Simulation summary

Q: What does PBEsol give for Al3Ga2Sc3P8 (Cmm2, orthorhombic)?
A: The unit-cell volume is 710.3 Å³, the number of formula units Z is 2 and the volume per atom is 22.20 Å³.

Task: estimate the r2SCAN result for PdV6Si (Pm-3, cubic).
Answer: volume of the unit cell (Z = 1) 106.2 Å³

Task: estimate the rev-vdW-DF2 result for SnZnSe2 (P63mc).
Answer: cell volume V 229.9 Å³ and number of atoms in the cell 8

Task: estimate the PBE result for RbSbCl6 (R-3).
Answer: volume of the conventional unit cell (hexagonal axes) 808.3 Å³ and number of atoms in the cell 24

Task: estimate the CHGNet 0.3.0 (machine-learned potential) result for HfFe2BaO6 (P4/mmm, tetragonal).
Answer: volume of the unit cell (Z = 1) 118.9 Å³

Q: What does r²SCAN+U give for W4Ru6O27 (C2/m, monoclinic)?
A: The cell volume (74 atoms) is 1546 Å³ and the volume per atom is 20.89 Å³.

Task: estimate the PBEsol result for SnGe2Te3 (Cm, monoclinic).
Answer: unit-cell volume 346.8 Å³ and number of formula units Z 2

Q: What does LDA give for CdAsP (I212121, orthorhombic)?
A: The cell volume V (Z = 4) is 270.2 Å³.

Task: estimate the r2SCAN result for Tl3VO4 (P63).
Answer: unit cell volume 344.3 Å³ and number of formula units Z 2

Q: What does r2SCAN give for Al2Ca5 (Ibam, orthorhombic)?
A: The unit cell volume is 896.0 Å³ and the number of formula units Z is 4.

Q: What does rSCAN give for AlN (Fm-3m, cubic)?
A: The cell volume V (8 atoms) is 65.87 Å³.

Task: estimate the PBEsol result for Ga2W3Nb3 (R32, rhombohedral).
Answer: unit cell volume (hexagonal axes) 381.8 Å³ and number of formula units Z 3

Task: estimate the PBE result for zinc-blende GeC (F-43m).
Answer: unit cell volume 98.38 Å³ and number of atoms in the cell 8

Q: What does r²SCAN+rVV10 give for ZnMg2S3 (Cc, monoclinic)?
A: The cell volume is 514.3 Å³ and the number of formula units Z is 4.

Q: What does r2SCAN give for Mo4Ta3 (R-3m, rhombohedral)?
A: The unit cell volume (hexagonal axes, 21 atoms) is 346.8 Å³ and the volume per atom is 16.51 Å³.

Task: estimate the PBEsol result for Cd3ZnS4 (R3m).
Answer: unit-cell volume (hexagonal axes) 560.6 Å³, number of atoms in the cell 24 and volume per atom 23.36 Å³

Q: What does r2SCAN give for PdCo8Ge8Te7 (P1, triclinic)?
A: The cell volume V is 420.2 Å³ and the number of atoms in the cell is 24.

Q: What does PET-OMat-S (machine-learned potential) give for Pb7La3 (Cmmm, orthorhombic)?
A: The volume of the conventional unit cell is 624.7 Å³ and the number of formula units Z is 2.

Q: What does r2SCAN give for Al3AgNi2 (P4/mmm, tetragonal)?
A: The volume of the conventional unit cell (6 atoms) is 79.20 Å³ and the volume per atom is 13.20 Å³.

Task: estimate the r2SCAN result for PtSiS (Pca21).
Answer: volume of the conventional unit cell (12 atoms) 196.0 Å³ and volume per atom 16.33 Å³

Q: What does HSE06 give for BiIn (Fm-3m, cubic)?
A: The unit-cell volume is 243.4 Å³ and the number of formula units Z is 4.

Q: What does r2SCAN give for Sn4In3ZnBa2 (P-4m2, tetragonal)?
A: The conventional cell volume (Z = 1) is 303.3 Å³.

Task: estimate the r2SCAN result for Sm5NiBi2 (I4/mcm).
Answer: cell volume V (Z = 4) 935.0 Å³

Task: estimate the r2SCAN result for NbN (P-6m2, hexagonal).
Answer: unit cell volume (6 atoms) 64.32 Å³